First-principles data

r2SCAN gives the (1011) facet of Pd$_{8}$Fe$_{3}$ (space group I4/mmm, no. 139) (slab: large) an adsorption energy of CO by r2SCAN of -1.359 eV.
r2SCAN gives TlAu$_{4}$Sc$_{5}$ (space group P4/mmm, no. 123) (remark: −1.63 eV and −1.68 eV on other faces) an adsorption energy of CO by r2SCAN of -3.91 eV.